Computed values

Crystal	Space group	Case	Theory	Remark	Result
orthorhombic In₅As₃Sb₂	Imm2, orthorhombic	-	DFT-PBEsol	-	volume 30.6 Å³ per atom
tetragonal Ca₂TaPt₄Ga₃	P-4m2, tetragonal	-	DFT-r2SCAN	-	mean Bader basin volume (Ca) 13.4 Å³; mean Bader basin volume (Ta) 16.1 Å³; mean Bader basin volume (Pt) 25.3 Å³; mean Bader basin volume (Ga) 14.9 Å³
trigonal Ba₂CaS₃	P-3m1, trigonal	valence-band holes	HSE06 + SOC	-	Seebeck coefficient at 600 K (doping 1e+18 per cm³) 662 μV/K; Seebeck coefficient at 600 K (doping 1e+19 per cm³) 465 μV/K; Seebeck coefficient at 600 K (doping 1e+20 per cm³) 278 μV/K; Seebeck coefficient at 600 K (doping 1e+21 per cm³) 131 μV/K
triclinic Pb₄O₂(SO₄)(OH)₂	P-1, triclinic	-	r²SCAN+rVV10	-	electron density of states mass 0.95 m_e; effective density of conduction states at 300 K 2.3e+19 per cm³; distance to the next conduction band 0.37 eV; hole mass 2.0 m_e; hole density of states mass 3.9 m_e; effective density of valence states at 300 K 1.9e+20 per cm³
alpha-MnAs	P63/mmc	-	DFT-r2SCAN	-	cohesive energy 3.49 eV per atom
Hf2SnS4Se2	Cm	-	HSE06+D3(BJ)	-	calculated smallest direct gap 1.403 eV; hole mass (harmonic mean over directions) 0.529 m_e; shear modulus (Hill average) 25.94 GPa; Young's modulus (Hill average) 64.38 GPa; Poisson's ratio (Hill average) 0.241
orthorhombic Mn₂O₃(OH)	Pmc2₁, orthorhombic	-	r²SCAN+U	-	electron density of states mass 7.8 m_e; effective density of conduction states at 300 K 5.5e+20 per cm³; distance to the next conduction band of its spin 0.10 eV; hole mass 4.0 m_e; hole density of states mass 4.2 m_e; effective density of valence states at 300 K 2.1e+20 per cm³
orthorhombic FrAgPuSe₃	Cmcm, orthorhombic	-	r²SCAN+rVV10	-	nearest neighbours (Ag–Se) 2.59 Å; nearest neighbours (Pu–Se) 2.86 Å; nearest neighbours (Fr–Se) 3.67 Å
NbCo4Ni	F-43m	-	DFT-r2SCAN	-	electrons per atom (filled shells, Nb 4d) 4.5; band centre from the Fermi level (filled shells, Nb 4d) -2.93 eV; electrons per atom (filled shells, Co 3d) 7.7; band centre from the Fermi level (filled shells, Co 3d) -3.04 eV; electrons per atom (filled shells, Ni 3d) 8.8; band centre from the Fermi level (filled shells, Ni 3d) -1.74 eV
rhombohedral MoS₂(0001)/SrTiO₃(100)	-	-	r²SCAN+rVV10	-	work of separation 0.507 J/m²; shortest distance across 2.85 Å; interface dipole -0.163 eV
orthorhombic VW₆Mo₅	Immm, orthorhombic	-	DFT-r2SCAN	-	elastic constant (C11) 469 GPa; elastic constant (C12) 180 GPa; elastic constant (C13) 225 GPa; elastic constant (C22) 519 GPa; elastic constant (C23) 178 GPa; elastic constant (C33) 469 GPa
monoclinic Sr₂La₃Nb₃O₁₄	C2, monoclinic	gap: HSE06, wavelength: 193, period: 100, width: 30, height: 150	r²SCAN with the gap of HSE06, with independent particles	-	film's refractive index n at 193 nm 2.38; film's extinction coefficient k at 193 nm 1.16
rhombohedral Na₃Tl₂I₅	R-3m, rhombohedral	-	r²SCAN+rVV10	-	electron mass (in the ab plane) 0.70 m_e; electron mass (along c) 0.60 m_e
Mn2PdS4	Fd-3m	-	DFT-r2SCAN	-	log moment slope with log volume 1.34; hydrostatic bulk modulus 82.1 GPa
Ti5TaAl2C4	P3m1	-	SevenNet-l3i5 (machine-learned potential)	-	formation energy -0.82 eV per atom
triclinic Eu₃BiO₇	P-1, triclinic	-	DFT-r2SCAN	-	magnetic moment 1.64 μB per atom
Mg2ZnTeO6	R3	at 300 K	DFT-r2SCAN	-	median free path (heat carriers) 55 nm; median speed (heat carriers) 3.7 km/s; median lifetime (heat carriers) 13 ps
rhombohedral Sr₂GaAl	R3m, rhombohedral	-	r²SCAN+D3(BJ)	-	volume 34.8 Å³ per atom
trigonal RbNa₂RhH₆	P-3m1, trigonal	-	DFT-HSE06	-	calculated least direct gap 3.46 eV; calculated band gap with spin-orbit coupling 3.36 eV
monoclinic MnVS₄	P2/m, monoclinic	-	r²SCAN+rVV10	-	electrons per atom (filled shells, Mn 3d) 5.3; band centre from the Fermi level (filled shells, Mn 3d) -3.59 eV; electrons per atom (filled shells, V 3d) 3.7; band centre from the Fermi level (filled shells, V 3d) -2.58 eV; electrons per atom (filled shells, S 3p) 4.5; band centre from the Fermi level (filled shells, S 3p) -3.23 eV
tetragonal AgCu₂GaS₄	I-42m, tetragonal	-	PBEsol+DMFT	-	largest lasting moment of a d shell in the paramagnet 0.028 μB; largest instantaneous moment of a d shell 0.454 μB; mass enhancement of the quasiparticles 1.013
monoclinic La₂CrTaN₅	P2₁, monoclinic	-	DFT-r2SCAN	-	formation energy -1.32 eV per atom
rhombohedral CsPt₄O₈	R-3m, rhombohedral	-	DFT-r2SCAN	-	states at the Fermi level per eV per atom of its element (Pt 5d) 0.89; states at the Fermi level per eV per atom of its element (O 2p) 0.34
InGaSb (In fraction 0.5)/InAlSb (In fraction 0.375) heterojunction, strained to In₀.₅Ga₀.₅Sb (001)	-	-	HSE06 + SOC	-	electron barrier from the first layer into the second 0.688 eV; hole barrier from the first layer into the second 0.266 eV; calculated first layer's gap 0.241 eV; calculated second layer's gap 1.195 eV
monoclinic Y₂AgAu₆	C2/m, monoclinic	-	DFT-r2SCAN	-	width of hyperbolic range 0.00 eV; mean interband ε2 from 800 to 2500 nm 33
orthorhombic In₅As₃S₃	Pmm2, orthorhombic	-	r²SCAN + SOC	The undoped crystal's own electrons and holes change the coefficient by 10 μV/K or more up to 10¹⁸ per cm³ at 900 K, and the second set's often at heavier doping and lower temperature too. Those values hang on the gap, and on giving electrons and holes the same relaxation time. r2SCAN usually makes a gap too narrow. HSE06 gives these bands a gap of 0.98 eV	undoped conductivity over relaxation time (a, 600 K) 0.0093 ×10¹⁸ per Ω m s; undoped conductivity over relaxation time (a, 900 K) 0.13 ×10¹⁸ per Ω m s; undoped conductivity over relaxation time (b, 600 K) 0.0035 ×10¹⁸ per Ω m s; undoped conductivity over relaxation time (b, 900 K) 0.052 ×10¹⁸ per Ω m s; undoped conductivity over relaxation time (c, 600 K) 0.0045 ×10¹⁸ per Ω m s; undoped conductivity over relaxation time (c, 900 K) 0.067 ×10¹⁸ per Ω m s
rhombohedral CrRu₄	R-3m, rhombohedral	-	DFT-r2SCAN	-	shear modulus 155 GPa; Young's modulus 389 GPa
tetragonal Ba₂SrTi₂O₇	I4/mmm, tetragonal	-	DFT-r2SCAN	-	calculated least direct gap 2.52 eV
jeppeite (K₂Ti₆O₁₃)	C2/m, monoclinic	-	LAK	-	formation energy -3.24 eV per atom
MgMoTeO6	P21212	Mo on Te's site	r²SCAN+rVV10 with HSE06 band edges	further charges may be stable	unpaired electrons (charge +2) 0.00; unpaired electrons (charge +1) 1; unpaired electrons (charge 0) 2; unpaired electrons (charge -1) 3
tetragonal Ba₂La₄Bi₃N₂	I4/mmm, tetragonal	-	r²SCAN+rVV10	-	absorption of a small sphere in water (400 to 700 nm) 9.0 μm²/μm³; absorption of a small sphere in water (700 to 1350 nm) 3.2 μm²/μm³
TlRaIO6	P312	at 600 K	DFT-r2SCAN	-	lattice thermal conductivity within one 100 nm grain (a) 1.0 W/(m K); lattice thermal conductivity within one 100 nm grain (b) 1.0 W/(m K); lattice thermal conductivity within one 100 nm grain (c) 0.78 W/(m K)